Crystal	Symmetry	Functional	Density [g/cm³]	Energy above competing phases [meV/atom]	Cohesive energy [eV/atom]	States at Fermi level [per eV per atom]
Ta-Mo compound TaMo7	P4/mmm	r2SCAN	11.13	4	5.97	0.43